First-principles data

SnBr2 (Pnma), +3% uniaxial strain along [001] | r²SCAN+rVV10 | longest Sn–neighbour distance in the first coordination sphere: 3.684 angstrom | average lateral strain: -1.040 %